We ran r2SCAN meta-GGA on tetragonal ADA (NH6AsO4) and found that its in-plane (ab) electron effective mass is 0.52 m0 and its electron effective mass along the c axis is 0.53 m0.

When Be2(BO3)(OH)·H2O (Cc) is calculated with r²SCAN+rVV10, the electron effective mass along the c axis is 0.50 m0, the m_e* (⊥ bc) is 0.56 m0 and the electron effective mass along the b axis is 0.58 m0.

We ran r²SCAN+rVV10 on rubidium yttrium indium selenide (RbY2InSe4) (P-6m2) and found that its in-plane (ab) electron effective mass is 0.51 m0 and its electron effective mass along the c axis is 12 m0.

We ran r²SCAN+U on barium manganese technetium oxide (BaMnTcO6) (P312) and found that its in-plane (ab) electron effective mass is 3.8 m0 and its electron effective mass along the c axis is 18 m0.

When lithium scandium indium oxide (Li2ScInO4) (P2/m) is calculated with r2SCAN meta-GGA, the m_e* at 6° from c is 0.38 m0, the electron effective mass along the b axis is 0.44 m0 and the m_n* at 6° to the bc-plane normal is 0.73 m0.

We ran r2SCAN meta-GGA on NaAg2AlF8 (C2/m) and found that its effective electron mass m*_e (∥ [101]) is 7.8 m0 and its electron effective mass along the b axis is 25 m0.

We ran r²SCAN+rVV10 on ZrNI (R-3m) and found that its in-plane (ab) electron effective mass is 0.56 m0 and its electron effective mass along the c axis is 28 m0.

We ran r²SCAN+rVV10 on C6H8N4O6S2 (C2/c) and found that its electron effective mass in a direction tilted 7 degrees from the perpendicular to the ab plane is 7.0 m0, its electron effective mass along the b axis is 7.1 m0 and its electron effective mass at 7° from the a axis is 14 m0.

We ran r²SCAN+rVV10 on Cs2AgAuBr2Cl4 (I4/mmm) and found that its in-plane (ab) electron effective mass is 0.30 m0.

We ran r²SCAN+rVV10 on Cs4HBr2F (P2/m) and found that its electron effective mass along the b axis is 0.56 m0, its conduction-band effective mass at 13° from [101] is 0.61 m0 and its conduction-band effective mass at 12° from [10−1] is 0.97 m0.

We ran r2SCAN meta-GGA on InTaO3 (C2/m) and found that its electron mass parallel to the a-axis is 0.53 m0, its electron effective mass along the b axis is 0.71 m0 and its out-of-plane (⊥ ab) electron effective mass m* is 0.83 m0.

When TlIr(PO4)2 (C2/m) is calculated with r2SCAN meta-GGA, the electron mass parallel to the a-axis is 2.0 m0, the electron effective mass along the b axis is 4.5 m0 and the out-of-plane (⊥ ab) electron effective mass m* is 30 m0.

When rubidium barium neptunium selenide (Rb3Ba2NpSe6) (C2/m) is calculated with r²SCAN+rVV10, the electron effective mass along the b axis is 3.5 m0, the electron effective mass at 18° from the a axis is 9.7 m0 and the electron effective mass in a direction tilted 18 degrees from the perpendicular to the ab plane is 18 m0.

When C8H10Ag2N6O4S (C2/c) is calculated with r²SCAN+rVV10, the conduction-band effective mass at 7° from [101] is 2.8 m0, the electron effective mass along the b axis is 8.9 m0 and the conduction-band effective mass at 19° from [10−1] is 26 m0.

When calcium uranium arsenide (CaUAs2) (R-3m) is calculated with r²SCAN+rVV10, the in-plane (ab) electron effective mass is 1.4 m0 and the electron effective mass along the c axis is 4.7 m0.

We ran r²SCAN+rVV10 on CaAu2GeSe4 (I222) and found that its electron effective mass along the b axis is 0.35 m0, its electron mass parallel to the a-axis is 0.43 m0 and its electron effective mass along the c axis is 0.60 m0.

When Sr4O(SeO3)Se2 (Pm) is calculated with r2SCAN meta-GGA, the electron effective mass along the b axis is 0.39 m0, the electron mass parallel to the a-axis is 0.58 m0 and the out-of-plane (⊥ ab) electron effective mass m* is 1.0 m0.

When cesium lanthanum nickel bromide (CsLaNiBr6) (P312) is calculated with r²SCAN+U+rVV10, the in-plane (ab) electron effective mass is 34 m0 and the electron effective mass along the c axis is 27 m0.

We ran r²SCAN+rVV10 on yttrium magnesium telluride (Y2MgTe4) (C2/m) and found that its electron effective mass along the b axis is 0.38 m0, its m_e* at 4° from c is 0.43 m0 and its m_n* at 4° to the bc-plane normal is 2.1 m0.

When cesium tin selenide (Cs2SnSe3) (C2/m) is calculated with r²SCAN+rVV10, the electron effective mass along the b axis is 0.71 m0, the conduction-band effective mass at 4° from [10−1] is 1.1 m0 and the conduction-band effective mass at 18° from [101] is 1.9 m0.

When scandium tungsten oxide (Sc2WO6) (P42/mnm) is calculated with r2SCAN meta-GGA, the in-plane (ab) electron effective mass is 4.8 m0 and the electron effective mass along the c axis is 1.2 m0.

When C10H10BaO8S2 (C2/c) is calculated with r²SCAN+rVV10, the electron effective mass along the b axis is 1.3 m0 and the m_e* at 2° from c is 48 m0.

When rubidium calcium hydride (Rb4Ca3H10) (I4/mmm) is calculated with r2SCAN meta-GGA, the in-plane (ab) electron effective mass is 0.57 m0 and the electron effective mass along the c axis is 32 m0.

When C16H16ClNO2S2 (Pc) is calculated with r²SCAN+rVV10, the electron effective mass at 2° from the a axis is 2.0 m0 and the electron effective mass in a direction tilted 2 degrees from the perpendicular to the ab plane is 42 m0.